- Al5BN6 (space group P31m), [0001] axis strained uniaxially by +3%: r²SCAN average strain perpendicular to the loading direction -0.520 %
- α-SnO (space group P4/nmm), -2% uniaxial strain along [110]: r2SCAN+D3(BJ) average strain perpendicular to the loading direction 0.360 %